- tetragonal KCaSb (space group P4/nmm): PET-OMat-S (machine-learned potential) elastic tensor component C$_{44}$ 6.95 GPa, VRH Poisson's ratio 0.278, polycrystalline longitudinal elastic wave velocity v$_l$ 3.370 km/s, v$_t$ (polycrystal) 1.869 km/s, Debye temperature from elastic constants 181.9 K
- tetragonal SrRuAsF (space group P4/nmm): r²SCAN imaginary part of the dielectric constant due to interband transitions at 3 eV 8.0, imaginary part of the dielectric constant due to interband transitions at 5 eV 3.2